Calculated properties

R-3m Ge4As2Te7(0001) on F-43m InP(111)A, fit 2
functional: r2SCAN+rVV10 with HSE06 band edges
valence band lineup (film measured from the substrate): 0.158 eV

tetragonal ZrTaSi (space group No. 129)
functional: PBEsol
intrinsic resistivity at 300 K: 15.7 μΩ-cm

cubic BaZrO3 (space group Pm-3m), O 1s core level
functional: HSE06
binding energy relative to the valence band maximum: 526.16 eV

Y2CrN (space group R-3m), +3% biaxial strain in the (0001) plane
functional: r2SCAN
remark: doubtful; without LO-TO splitting
highest optical phonon frequency at Γ: 325 cm-1

rhombohedral CsCd$_4$As$_3$ (space group No. 166)
functional: r2SCAN+rVV10
intensity reflection coefficient at 450 nm: 41 %
intensity reflection coefficient at 550 nm: 32 %
intensity reflection coefficient at 633 nm: 33 %
intensity reflection coefficient at 650 nm: 34 %

monoclinic La$_2$TaNbO$_8$ (space group No. 5)
functional: HSE06
a-axis lattice constant: 7.260 angstrom
b lattice parameter: 11.48 angstrom
lattice constant c: 5.160 angstrom
density: 6.835 g/cm3
average nearest-neighbor distance ⟨d$_{NN}$⟩: 1.972 angstrom
β (conventional cell): 129.9 degrees

hexagonal Hf$_6$PtIn$_2$ (space group No. 189)
functional: r2SCAN
bulk modulus B: 125 GPa

trigonal Ti$_4$Sn$_2$CN (space group No. 164)
functional: r2SCAN
shortest Ti–N distance: 2.10 angstrom
shortest Ti–C distance: 2.14 angstrom
shortest Ti–Sn distance: 2.94 angstrom